Computed values

hexagonal SnMgSeTe (P63mc, No. 186)
functional: rev-vdW-DF2
unit-cell volume (Z = 2): 251.6 Å³

monoclinic Sn2Te5 (C2/m, No. 12)
functional: r2SCANh
cell volume (14 atoms): 516.0 Å³

TiAl3-type VPd3
functional: GAM
remark: doubtful
conventional cell volume (Z = 2): 124.3 Å³

trigonal CdThBr6 (P-31c, No. 163)
functional: r2SCAN+D4
volume of the conventional unit cell: 556.3 Å³
number of atoms in the cell: 16

Pt2HfGe (P63/mmc)
functional: r2SCAN
cell volume (Z = 2): 136.9 Å³
volume per atom: 17.11 Å³

monoclinic HfWS2Se2 (Cm, No. 8)
functional: r2SCAN+rVV10
conventional cell volume: 254.4 Å³
number of formula units Z: 2

tetragonal Ca2Pt3Ga4Sn (P-4m2, No. 115)
functional: r2SCAN
volume of the conventional unit cell: 196.2 Å³
number of atoms in the cell: 10

orthorhombic Au7Ag (Pmmm, No. 47)
functional: r2SCAN
cell volume (8 atoms): 139.9 Å³

orthorhombic TaAg (Cmmm, No. 65)
functional: r2SCAN
unit-cell volume: 70.08 Å³
number of formula units Z: 2

tetragonal RhNiMg2 (P4/mmm, No. 123)
functional: HSE06
unit cell volume (4 atoms): 56.79 Å³

InGa4P2Sb3 (R3m)
functional: PBEsol
cell volume V (hexagonal axes): 785.2 Å³
number of formula units Z: 3

KMgTlF4 (I4mm)
functional: SevenNet-l3i5 (machine-learned potential)
unit-cell volume (14 atoms): 228.8 Å³

CoCu2GeAs3 (C2/m)
functional: r2SCAN+rVV10
unit cell volume: 2201 Å³
number of formula units Z: 20

hexagonal Th7Ir3 (P63mc, No. 186)
functional: r2SCAN
cell volume (Z = 2): 554.4 Å³

β′-NbRu
functional: r2SCAN
unit cell volume (2 atoms): 31.62 Å³

orthorhombic ScHf2Pd4Ge4 (Immm, No. 71)
functional: r2SCAN
unit cell volume: 372.9 Å³
number of atoms in the cell: 22

tetragonal Ag2CuIn (P4/mmm, No. 123)
functional: HSE06
unit cell volume: 69.10 Å³
number of formula units Z: 1

tetragonal HfSnO4 (P-4m2, No. 115)
functional: SCAN
unit-cell volume (6 atoms): 66.69 Å³

V5In (Cmmm)
functional: r2SCAN
unit-cell volume (12 atoms): 173.8 Å³
volume per atom: 14.48 Å³

tetragonal CaPdGa2Si (I4mm, No. 107)
functional: PBEsol
cell volume: 182.3 Å³
number of formula units Z: 2

Pt8Sn (I4/mmm)
functional: PBEsol
volume of the unit cell: 278.1 Å³
number of atoms in the cell: 18

distorted-rutile NbO2 (I41/a, No. 88)
functional: AM05
cell volume: 1116 Å³
number of formula units Z: 32

hexagonal CaCu5 (P6/mmm, No. 191)
functional: PET-MAD-S 1.6 (machine-learned potential)
volume of the conventional unit cell (Z = 1): 88.36 Å³

orthorhombic ZrTiSi2 (Pmc21, No. 26)
functional: PBEsol
volume of the unit cell (8 atoms): 128.2 Å³
volume per atom: 16.02 Å³